Computed values

According to DFT (r2SCAN), Hf3Rh2CuAl3 (P-62m) has a closest Cu–Al contact distance of 2.48 Å, a closest Rh–Al contact distance of 2.71 Å and a closest Hf–Rh contact distance of 2.75 Å.

At the r²SCAN+U level, rhombohedral iron trifluoride (at 300 K) shows a 3rd-order/2nd-order force ratio in percent for thermal displacements with classical statistics of 20, a 4ph percentage of the scattering rate of heat-carrying modes of 11 and a percentage contribution of tunneling to thermal conductivity of 7.

According to r²SCAN and r²SCAN+rVV10, Al1 In1 Mg1 Te4 (I-4) (remark: signs depend on the cell's orientation) has an ionic part of the EO coefficient r63 of -0.99 pm/V, an ionic part of the EO coefficient r41 of -0.07 pm/V, an ionic part of the EO coefficient r13 of -0.05 pm/V and an ionic part of the EO coefficient r51 of -0.08 pm/V.

According to r²SCAN+rVV10, As1 La2 Pt1 (Cmcm) has a C11 of 127 GPa, a C12 of 45.6 GPa, a C13 of 72.8 GPa, a C22 of 109 GPa, a C23 of 59.1 GPa and a C33 of 119 GPa.

According to r²SCAN+rVV10 shifted to the HSE06 gap, Br5 Cl7 Sr6 (Amm2) has a threshold energy for direct absorption of 1 per micrometer of 6.35 eV, a calculated optical absorption onset relative to E_g of 0.23 eV, a threshold energy for direct absorption of 10 per micrometer of 7.04 eV, an absorption coefficient at 589 nm from direct transitions of 0.00 per μm and an ideal solar conversion efficiency of a 0.5 micron thick PV cell without phonon-assisted absorption of 0.0 %.

According to DFT (PBEsol), strontium dioxide (Cmcm) has a lowest ω_opt(Γ) (< 0 if imaginary) of 100.9 1/cm.

According to r²SCAN+rVV10, the Rh (111)–1L GaSe interface has a rigid work of separation of 1.25 J/m^2, an interlayer distance of 2.28 Å, a work function Φ of the contact of 5.18 eV and a vacuum-level shift ΔE_vac upon sheet adsorption of -0.753 eV.

At the DFT (r2SCAN) level, Co2Sn3S3 (R-3) shows a mean atomic volume of 18.8 Å3/atom.

At the PET-OMat-S (machine-learned potential) level, AuNiS2 (P2/c) shows an elastic Debye temperature θ_D of 252.0 K.

At the r²SCAN with HSE06 band edges level, a N vacancy in strontium nitride fluoride (Fd-3m) (in the growth that favours it most) shows a defect formation energy with E_F halfway between the VBM and CBM of 0.42 eV.

According to DFT (r2SCAN), Mg1 Pt3 (Cmmm) has a reflectivity for light of wavelength 450 nm of 59 %, a reflectivity for light of wavelength 550 nm of 64 %, a reflectivity for light of wavelength 633 nm of 68 % and a reflectivity for light of wavelength 650 nm of 69 %.

At the r²SCAN+rVV10 level, Ca1 Cs1 Sb1 (P4/nmm) shows a hole effective mass m_h* in the (001) plane of 3.0 mₑ and a hole mass parallel to the c-axis of 3.9 mₑ.

According to DFT (r2SCAN), Ga1 Mg1 Zn1 Zr1 (Pmmm) has a 4d-projected electron count per Zr site in the occupied bands of 3.7, a zirconium 4d band centre (filled states only, Fermi level at zero) of -1.77 eV, a 3d-projected electron count per Zn site in the occupied bands of 9.9, a zinc 3d band centre (filled states only, Fermi level at zero) of -7.31 eV, a 4s-projected electron count per Ga site in the occupied bands of 1.4 and a gallium 4s band centre (filled states only, Fermi level at zero) of -6.53 eV.

According to r²SCAN+rVV10 shifted to the HSE06 gap, Cl6 Cs2 Ir1 Tl1 (Fm-3m) has a threshold energy for direct absorption of 10 per micrometer of 4.08 eV, an absorption coefficient at 589 nm from direct transitions of 0.00 per μm and an ideal solar conversion efficiency of a 0.5 micron thick PV cell without phonon-assisted absorption of 1.7 %.

At the optPBE-vdW level, YScTe4 (C2/c) (remark: doubtful: it includes the strain energy of another functional's geometry) shows a formation energy per atom of -1.10 eV atom⁻¹.

According to r²SCAN+rVV10, SrAs2O6 (P-31m) has a modulus of elasticity in shear of 67 GPa and an elastic modulus of 172 GPa.